## indium(I) tetrafluoroborate (space group Pnma, no. 62)
r2SCAN results
cell volume V (24 atoms): 369.6 Å³

## Mg5InGa2 (space group C222, no. 21)
PBEsol results
conventional cell volume (Z = 2): 328.2 Å³

## RuGa2 (space group Fddd, no. 70)
SevenNet-l3i5 (machine-learned potential) results
unit cell volume: 348.0 Å³
number of atoms in the cell: 24

## In31RuTe16Se32 (space group Cm)
r²SCAN+rVV10 results
conventional cell volume (160 atoms): 5362 Å³

## Mg2FeIr5C2 (space group P4/mbm, no. 127)
PBE results
cell volume V: 259.0 Å³
number of atoms in the cell: 20

## La3Ni2Au (space group P4/mmm, no. 123)
BEEF-vdW results
unit cell volume (6 atoms): 146.8 Å³

## Ca4SnGeTe6 (space group C2/m, no. 12)
SevenNet-l3i5 (machine-learned potential) results
unit cell volume: 773.0 Å³
number of formula units Z: 2
volume per atom: 32.21 Å³

## AgTeAt (space group C2/m)
r²SCAN+rVV10 results
volume of the unit cell (Z = 4): 395.5 Å³
volume per atom: 32.96 Å³

## B11 TiAu
MACE-MPA-0 (machine-learned potential) results
unit cell volume (Z = 2): 67.37 Å³

## Al7PAs2Sb4 (space group R3m)
HSE06 results
conventional cell volume (hexagonal axes, 42 atoms): 1096 Å³
volume per atom: 26.10 Å³

## BaSrN2Cl (space group P-1, no. 2)
PBEsol results
volume of the unit cell: 208.6 Å³
number of formula units Z: 2

## Ti3MoC2N2 (space group C2, no. 5)
PET-OMAD-S (machine-learned potential) results
conventional cell volume (16 atoms): 155.1 Å³